Simulation summary

Compound	Space group	System	Method	Remark	Result
Nb₃YBa₄O₁₂	Im3̄m	-	r2SCAN	-	K 153 GPa
HfCr2Al5	I4/mmm	-	r2SCAN	-	theoretical band gap including spin-orbit coupling 0.00 eV
Ta3W5C3N5	Pm	neutral N vacancy (site 3 of 5), 32-atom cell, from the pure elements	HSE06	doubtful: it includes the strain energy of another functional's geometry	E_form 1.51 eV
PtSb (101̄0) [P6₃/mmc]/indium monosulfide (100) [Pnnm] junction	-	-	r2SCAN+rVV10	this method failed a lab check: work of separation	interface separation energy 0.53 J/m^2
Zn₃Be₂S₄Te	R3m	-	PBEsol	-	lowest zone-center optical phonon frequency (negative if imaginary) 48.27 1/cm; average electronic part of the relative permittivity 6.290; Tr(κL)/3 at room temperature 20.83 W/(m K); lattice thermal conductivity κ⊥ (normal to c) at room temperature 23.43 W/(m K); isotopically pure lattice thermal conductivity κ_pure at room temperature, averaged over x, y and z 22.69 W/(m K); directionally averaged long-wavelength refractive index 2.508
Cu(NO₃)₂·6H₂O	P1̄	-	r2SCAN+U+rVV10	-	per-atom electron population of the occupied N(2p) states 1.8; centroid of the occupied N 2p PDOS (E_VBM = 0) -7.78 eV; per-atom electron population of the occupied H(1s) states 0.4; centroid of the occupied H 1s PDOS (E_VBM = 0) -7.22 eV; per-atom electron population of the occupied Cu(3d) states 9.2; centroid of the occupied Cu 3d PDOS (E_VBM = 0) -3.03 eV
Cr₂AlAg₂S₆	C2/m	-	r2SCAN	-	per-atom electron population of the occupied Ag(4d) states 9.8; DOS-weighted average of E − EF over occupied Ag 4d states -3.48 eV; per-atom electron population of the occupied Al(3p) states 1.7; per-atom electron population of the occupied Cr(3d) states 4.7; DOS-weighted average of E − EF over occupied Cr 3d states -2.39 eV; per-atom electron population of the occupied S(3p) states 4.7
alpha-TeO2	P41212	holes	HSE06 + spin-orbit coupling	-	peak thermoelectric power factor per relaxation time at room temperature 22 ×10¹⁰ W/(m K² s); peak thermoelectric power factor per relaxation time at 600 K 41 ×10¹⁰ W/(m K² s); peak thermoelectric power factor per relaxation time at 900 K 51 ×10¹⁰ W/(m K² s)
InGa₂AsSb₂	Imm2	+1.5% uniaxial strain along [001]	PET-MAD-S 1.6 (machine-learned potential)	-	atomic volume 28.9 Å3/atom
MoW₂Ta₂N₅	P6̄m2	Zr(Ta), 1 in 8	r2SCAN	doubtful: the cells may differ in a second way, such as a distortion that only some of them made, so their differences needn't come from the stated change	electronic DOS in a window of about ±0.4 eV centered on the Fermi energy 0.283 states/eV per atom
AgCuCdSiS4	I-4	-	r2SCAN	-	formation energy -0.60 eV/atom
Zn₄SeS₃	R3m	Ni(Zn), site 3a at 0 0 0	HSE06	-	(-/0) CTL above the VBM 2.01 eV; (-/0) CTL below the CBM 0.71 eV